Calculated properties

CeH₇Ni₄Pd [No. 216] was studied in r2SCAN meta-GGA, where its saturation magnetic polarisation Js equals 0.10 T and its P(EF) equals 66 %.

Within HSE06 hybrid DFT, a F atom occupying an O lattice site in magnesium metaphosphate [No. 15] (Wyck. 8f, x/a = 0.03, y/b = 0.38, z/c = 0.4) is found to have a (+/−) charge transition level above the VBM of 5.00 eV and a (+/−) charge transition level below the CBM of 2.74 eV.

Within HSE06 hybrid DFT, AlIrMnO₆ [No. 163] is found to have a calculated bandgap Eg for a single spin orientation of 3.26 eV.

C15 HoPt₂ was studied in r2SCAN meta-GGA, where its reflectance at 450 nm equals 64 %, its reflectance at 550 nm equals 62 %, its reflectance at 633 nm equals 51 % and its reflectance at 650 nm equals 49 %.

Within r²SCAN+SOC, Co₃IrNb₄ [No. 139] is found to have a density of electronic states g(E) within roughly 0.2 eV on either side of the Fermi level of 0.952 states/eV per atom.

WO3 [Pm-3m] (+4.5% shear strain between [001] and [110]) was studied in HISS+SOC, where its lowest zone-center optical phonon frequency (negative if imaginary) equals -301.8 cm-1.

Sr2Sc [R-3m] was studied in HSE06 hybrid DFT, where its lowest zone-center optical phonon frequency (negative if imaginary) equals 45.58 cm-1.

Pb2CeMnO6 [C2/m] was studied in r²SCAN+U, where its per-atom electron population of the occupied Pb(6s) states equals 1.8, its occupied Pb 6s band center relative to the valence band maximum equals -5.96 eV, its per-atom electron population of the occupied Pb(6p) states equals 0.9, its occupied Pb 6p band center relative to the valence band maximum equals -3.14 eV, its per-atom electron population of the occupied Ce(5d) states equals 1.5 and its occupied Ce 5d band center relative to the valence band maximum equals -3.84 eV.

Br₆Fr₂ScTl [No. 225] was studied in r²SCAN+rVV10, where its ΔHf equals -1.81 eV per atom.

Within r2SCAN meta-GGA, CaSn₆Ta₆ [No. 191] is found to have a lightness (L*) of 75, a CIE 1976 a* coordinate of 2, a b* value of 3 and a chroma C* of 3.

Within SevenNet-l3i5 (machine-learned potential), CdS₄Sn₄Te [No. 87] (remark: without LO-TO splitting) is found to have a highest Γ-point phonon frequency of 199 cm-1.

Within HSE06 hybrid DFT, a Li atom occupying a Zn lattice site neighboring an Al atom occupying a Zn lattice site in IGZO [No. 10] (ordered alloy phase) is found to have a binding energy of the complex for (Al(Zn)-Li(Zn))⁺ formed from Al(Zn)⁺ + Li(Zn)⁰ (positive means attraction) of 0.09 eV and a binding energy of the complex for (Al(Zn)-Li(Zn))⁰ formed from Al(Zn)⁺ + Li(Zn)⁻ (positive means attraction) of 0.47 eV.